Simulation summary

When CaPd3Sn2 (Pnma, #62) is calculated with r2SCAN meta-GGA, the resistivity–mean free path product along the worst axis is 35.8 ×10⁻¹⁶ Ω m².
When CoSb3Sm (Pbcm, #57) is calculated with r2SCAN meta-GGA, the 5d orbital population per Sm atom (occupied states) is 2.3, the barycentre of the filled part of the Sm 5d band referenced to the Fermi energy is -2.75 eV, the 3d orbital population per Co atom (occupied states) is 8.1, the barycentre of the filled part of the Co 3d band referenced to the Fermi energy is -1.69 eV, the 5s orbital population per Sb atom (occupied states) is 1.6 and the barycentre of the filled part of the Sb 5s band referenced to the Fermi energy is -9.60 eV.
We ran r2SCAN meta-GGA on BeCr3Fe3Ge2 (P-62m, #189) and found that its maximum local magnetic moment is 2.88 Bohr magnetons, its saturation magnetisation μ_0M_s is 0.00 T, its spin polarization ratio at the Fermi energy (absolute value) is 0.00 % and its energy change from FM to the most stable non-FM ordering is -49.9 meV per magnetic atom.
We ran r²SCAN with spin–orbit coupling on holes in MgCN2 (P63/mmc) and found that its Seebeck coefficient at 900 K and a carrier concentration of 1e+18 cm⁻³ is 794 uV/K, its Seebeck coefficient at 900 K and a carrier concentration of 1e+19 cm⁻³ is 596 uV/K, its Seebeck coefficient at 900 K and a carrier concentration of 1e+20 cm⁻³ is 399 uV/K and its Seebeck coefficient at 900 K and a carrier concentration of 1e+21 cm⁻³ is 208 uV/K.
When Co2MnZn (Imm2, #44) is calculated with r2SCAN meta-GGA, the dip position in the reflection spectrum is 550 nm and the reflectance at the local minimum of the reflection spectrum is 46 %.
We ran r²SCAN with HSE06 band edges on the point defect Al_Mg in cubic magnesium stannide and found that its (+/0) level relative to the valence band maximum is 0.19 eV and its (+/0) level's depth below the conduction band minimum is 0.01 eV.
We ran r²SCAN and r²SCAN+rVV10 on Cd4SSe2Te (I-42m, #121) (remark: signs depend on the cell's orientation) and found that its ionic contribution to the electro-optic coefficient r41 is 0.85 pm/V and its ionic contribution to the electro-optic coefficient r63 is 0.81 pm/V.
We ran r²SCAN+rVV10 on C24H12Br2O6 (P-1, #2) and found that its conduction-band density-of-states effective mass is 4.1 m₀, its conduction-band effective DOS at 300 K is 2e+20 cm⁻³, its E_CB2 − E_CB1 is 0.04 eV, its mh* is 5.3 m₀, its valence-band density-of-states effective mass is 6.4 m₀ and its effective density of states for holes at T = 300 K is 4.1e+20 cm⁻³.